First-principles data

1. Ca2 Hf1 O4 [Pbam]: HSEsol volume of the unit cell 179.2 Å³, number of atoms in the cell 14, volume per atom 12.80 Å³